DFT results

With r2SCAN, we obtain for Sc2Cu5Zn12 in R-3m, #166 a mean Bader basin volume (Sc) of 12.5 Å³, a mean Bader basin volume (Cu) of 13.4 Å³ and a mean Bader basin volume (Zn) of 14.8 Å³.

With r2SCAN, we obtain for La2ZrNi9 in R-3m, #166 a mean Bader basin volume (La) of 19.1 Å³, a mean Bader basin volume (Zr) of 14.4 Å³ and a mean Bader basin volume (Ni) of 13.3 Å³.

Calculations on Ti3InN in C2/m, #12 with r2SCAN yield a mean Bader basin volume (Ti) of 12.7 Å³, a mean Bader basin volume (In) of 25.2 Å³ and a mean Bader basin volume (N) of 11.7 Å³.

Calculations on YNi4As2 in P42/mnm, #136 with r2SCAN yield a mean Bader basin volume (Y) of 14.0 Å³, a mean Bader basin volume (Ni) of 12.0 Å³ and a mean Bader basin volume (As) of 17.6 Å³.

Calculations on Ga2SbTe4Cl7 in P21/c, #14 with r2SCAN+rVV10 yield a mean Bader basin volume (Ga) of 11.0 Å³, a mean Bader basin volume (Sb) of 28.9 Å³, a mean Bader basin volume (Te) of 36.4 Å³ and a mean Bader basin volume (Cl) of 32.6 Å³.

Calculations on gamma-LiV2O5 with r2SCAN+U yield a mean Bader basin volume (Li) of 3.3 Å³, a mean Bader basin volume (V) of 7.3 Å³ and a mean Bader basin volume (O) of 14.9 Å³.

Calculations on Y2ScPd3 in P-3m1, #164 with r2SCAN yield a mean Bader basin volume (Y) of 15.1 Å³, a mean Bader basin volume (Sc) of 11.7 Å³ and a mean Bader basin volume (Pd) of 26.6 Å³.

Calculations on Ta4InGeC2 in P-6m2, #187 with r2SCAN yield a mean Bader basin volume (Ta) of 13.7 Å³, a mean Bader basin volume (In) of 22.5 Å³, a mean Bader basin volume (Ge) of 18.9 Å³ and a mean Bader basin volume (C) of 11.3 Å³.